r²SCAN predicts that GaIrS (space group #31) has an elastic constant (C11) of 253 GPa, an elastic constant (C12) of 92.1 GPa, an elastic constant (C13) of 45.6 GPa, an elastic constant (C22) of 272 GPa, an elastic constant (C23) of 105 GPa and an elastic constant (C33) of 286 GPa.
r²SCAN gives ordered Sn0.75Si0.25O2 (space group #65) a bulk modulus of 229 GPa.
r²SCAN gives CaLa3In12 (space group #123) a mean Bader charge (Ca) of 1.29 e, a mean Bader charge (La) of 1.23 e and a mean Bader charge (In) of -0.41 e.
r²SCAN gives Li2RuIrNi2Ga2 (space group P-4m2) (1 + 1 superlattice) a calculated band gap of 0.00 eV.
GW (G₀W₀@PBEsol) predicts that ordered Cd0.5Hg0.5S (space group #26) has a calculated band gap of 0.78 eV.
r²SCAN gives LaCuAl4 (space group Cmcm) a states at the Fermi level of 0.28 per eV per atom.
r²SCAN gives Y2ScPt3Si4 (space group #115) an electrons per atom (filled shells, Si 3p) of 3.0 and a band centre from the Fermi level (filled shells, Si 3p) of -3.72 eV.
r²SCAN gives ZnInGaO4 (space group #12) a bulk modulus of 176 GPa.
r²SCAN+rVV10 gives non-crystalline antimony-tellurium (40 at.% Sb and 60 at.% Te) (remark: a learned potential made the glass) a density of 5.85 g/cm³.
r²SCAN predicts that ZnInF6 (space group #148) has a bulk over shear modulus of 1.13, a longitudinal sound speed of 3.56 km/s, a transverse sound speed of 2.27 km/s, a mean sound speed of 2.50 km/s, a Debye temperature of 315 K and a minimum lattice thermal conductivity of 0.81 W/(m K).
r²SCAN+rVV10 predicts that C12H7Cl2NO6 (space group #7) has a nearest neighbours (H–O) of 0.99 Å, a nearest neighbours (H–N) of 1.05 Å, a nearest neighbours (C–H) of 1.08 Å, a nearest neighbours (C–O) of 1.22 Å, a nearest neighbours (C–C) of 1.35 Å and a nearest neighbours (C–Cl) of 1.72 Å.
r²SCAN gives BaThN2 (space group #194) an electron mass (in the ab plane) of 0.53 m_e and an electron mass (along c) of 0.36 m_e.